cubic Na₄ClF₃ in #221 by MACE-MPA-0 (machine-learned potential) => volume of the unit cell (8 atoms) 132.4 Å³, volume per atom 16.55 Å³
monoclinic Cu₂AuSbO₄ in #10 by MACE-MPA-0 (machine-learned potential) => volume of the unit cell (Z = 1) 110.6 Å³
monoclinic ordered Ge₀.₉Si₀.₁ in #8 by PET-OMat-S (machine-learned potential) => volume of the unit cell (20 atoms) 470.5 Å³
rhombohedral Zn₂AsBr in #160 by AM05 => volume of the unit cell (hexagonal axes, 12 atoms) 316.9 Å³, volume per atom 26.41 Å³
monoclinic ordered Sr₂.₅Ca₀.₅Ag₂Zn in #12 by PET-OMAD-S (machine-learned potential) => volume of the unit cell 660.4 Å³, number of atoms in the cell 24
orthorhombic Si₃C₂Ge in #36 by DFT-PBE => volume of the unit cell 323.8 Å³, number of formula units Z 4, volume per atom 13.49 Å³
monoclinic Lu₂NbO₆H in #4 by DFT (r2SCAN) => volume of the unit cell 236.0 Å³, number of formula units Z 2, volume per atom 11.80 Å³
rhombohedral BiSbTe₂Se in #160 by PBE+D3(BJ) => volume of the unit cell (hexagonal axes) 459.5 Å³, number of atoms in the cell 15, volume per atom 30.63 Å³